Calculated properties

| formula | space group | theory | result |
|---|---|---|---|
| Rh$_{3}$Mn$_{3}$MgP$_{4}$ | P-6m2 | r2SCAN | nearest-neighbour bond length d(Rh–P) 2.31 Å; nearest-neighbour bond length d(Mn–P) 2.48 Å; nearest-neighbour bond length d(Mg–P) 2.80 Å |
| YIn2GaI6 | R3 | r²SCAN+rVV10 | nearest-neighbour bond length d(Y–I) 3.01 Å; nearest-neighbour bond length d(Ga–I) 3.17 Å; nearest-neighbour bond length d(In–I) 3.47 Å |
| AuPd$_{2}$Ba | R-3m | r2SCAN | nearest-neighbour bond length d(Pd–Au) 2.77 Å; nearest-neighbour bond length d(Ba–Pd) 3.21 Å; nearest-neighbour bond length d(Ba–Au) 3.30 Å |
| CCuNa$_{3}$O$_{7}$P | P2$_{1}$/m | r2SCAN | nearest-neighbour bond length d(C–O) 1.27 Å; nearest-neighbour bond length d(P–O) 1.52 Å; nearest-neighbour bond length d(Cu–O) 1.94 Å; nearest-neighbour bond length d(Na–O) 2.23 Å |
| FeLaNaO$_{4}$ | I4mm | r²SCAN+U | nearest-neighbour bond length d(Fe–O) 1.84 Å; nearest-neighbour bond length d(La–O) 2.29 Å; nearest-neighbour bond length d(Na–O) 2.37 Å |
| BaLaCuCmO5 | Cmmm | r2SCAN | nearest-neighbour bond length d(Cu–O) 1.92 Å; minimum Cm–O interatomic distance 2.32 Å; nearest-neighbour bond length d(La–O) 2.36 Å; nearest-neighbour bond length d(Ba–O) 2.92 Å |
| Rb3CmF8 | I4/mmm | r2SCAN | minimum Cm–F interatomic distance 2.20 Å; nearest-neighbour bond length d(Rb–F) 2.82 Å |
| CuNi$_{2}$Ba$_{2}$N$_{2}$ | Cmce | r2SCAN | nearest-neighbour bond length d(Ni–N) 1.78 Å; nearest-neighbour bond length d(Cu–N) 1.90 Å; nearest-neighbour bond length d(Ba–N) 2.83 Å |
| C$_{10}$H$_{14}$Cu$_{2}$N$_{4}$O$_{8}$ | P-1 | r²SCAN+rVV10 | nearest-neighbour bond length d(Cu–O) 1.88 Å |
| HfTiRh6 | P4/mmm | r2SCAN | smallest rhodium–rhodium separation d$_{min}$ 2.67 Å; nearest-neighbour bond length d(Ti–Rh) 2.70 Å; nearest-neighbour bond length d(Hf–Rh) 2.74 Å |
| PtMoZr$_{4}$ | F-43m | r2SCAN | nearest-neighbour bond length d(Zr–Pt) 2.69 Å; nearest-neighbour bond length d(Zr–Mo) 2.97 Å |
| silver polonide | P2$_{1}$/c | r2SCAN | smallest silver–silver separation d$_{min}$ 2.87 Å; nearest-neighbour bond length d(Ag–Po) 2.97 Å |
| In$_{2}$PbCl$_{4}$ | Pbam | r²SCAN+rVV10 | nearest-neighbour bond length d(Pb–Cl) 2.86 Å; nearest-neighbour bond length d(In–Cl) 3.06 Å |
| Al$_{2}$Ni$_{9}$V | P4/mmm | r2SCAN | smallest nickel–nickel separation d$_{min}$ 2.46 Å; nearest-neighbour bond length d(V–Ni) 2.46 Å; nearest-neighbour bond length d(Ni–Al) 2.47 Å |
| Ni$_{9}$ZrMg$_{2}$ | R-3m | r2SCAN | smallest nickel–nickel separation d$_{min}$ 2.35 Å; nearest-neighbour bond length d(Zr–Ni) 2.73 Å; nearest-neighbour bond length d(Mg–Ni) 2.75 Å |
| Ag$_{2}$SrRb$_{2}$H$_{6}$ | R-3m | r2SCAN | nearest-neighbour bond length d(Ag–H) 1.78 Å; nearest-neighbour bond length d(Sr–H) 2.43 Å; nearest-neighbour bond length d(Rb–H) 3.05 Å |
| Co$_{5}$Sc$_{12}$Te | Immm | r2SCAN | smallest cobalt–cobalt separation d$_{min}$ 2.16 Å; nearest-neighbour bond length d(Sc–Co) 2.41 Å; nearest-neighbour bond length d(Sc–Te) 3.10 Å |
| Ni$_{7}$MgP$_{2}$ | I4/mmm | r2SCAN | nearest-neighbour bond length d(Ni–P) 2.18 Å; nearest-neighbour bond length d(Mg–Ni) 2.56 Å |
| Ni$_{9}$Ti$_{2}$Sc | P4/mmm | r2SCAN | nearest-neighbour bond length d(Ti–Ni) 2.49 Å; smallest nickel–nickel separation d$_{min}$ 2.51 Å; nearest-neighbour bond length d(Sc–Ni) 2.55 Å |
| VSnTe$_{4}$ | C2/m | r²SCAN+rVV10 | nearest-neighbour bond length d(V–Te) 2.73 Å; nearest-neighbour bond length d(Sn–Te) 2.94 Å |
| AlZn$_{2}$AgS$_{4}$ | I-42m | r2SCAN | nearest-neighbour bond length d(Al–S) 2.26 Å; nearest-neighbour bond length d(Zn–S) 2.35 Å; nearest-neighbour bond length d(Ag–S) 2.52 Å |
| huntite-type terbium gallium borate | - | r2SCAN | nearest-neighbour bond length d(B–O) 1.37 Å; nearest-neighbour bond length d(Ga–O) 1.93 Å; nearest-neighbour bond length d(Tb–O) 2.34 Å |
| tin disulfide | Fd-3m | r2SCAN | nearest-neighbour bond length d(Sn–S) 2.58 Å |
| FeNiN | P4/mmm | r2SCAN | nearest-neighbour bond length d(Ni–N) 1.86 Å; nearest-neighbour bond length d(Fe–N) 1.98 Å |